{"formula": "largely disordered BaNb/a-HfO2 interface, with 2 O/nm² at the interface", "xc": "r2SCAN with HSE06 band edges", "remark": "a learned potential made the glass; doubtful", "p-type Schottky barrier [eV]": 4.699}
{"formula": "LaFe4P12", "sg": "Im-3", "case": "(100) surface, ending in 4 P over 4 Fe and, on the other side, ending in LaP4 over 4 P", "xc": "r²SCAN", "mean surface excess energy per unit area [J/m2]": 1.40, "tensile surface stress averaged over both faces and all in-plane directions [N/m]": 0.5}
{"formula": "rhombohedral Mg5Bi(10-10) slab", "sg": "R32", "case": "4.8 Å film", "xc": "r2SCAN+D3(BJ)-ATM", "remark": "doubtful: it includes the strain energy of another functional's geometry", "surface energy per unit area [J/m2]": 0.7}
{"formula": "monoclinic Rh2SnSb", "sg": "P2_1/m", "xc": "r²SCAN", "shortest Rh–Sb distance [Å]": 2.59, "shortest Rh–Sn distance [Å]": 2.64}